Calculated properties

r²SCAN gives Y6CrSi2S14 [P1] a specific heat capacity at constant volume cV (T = 298 K) of 0.467 kJ/(kg K).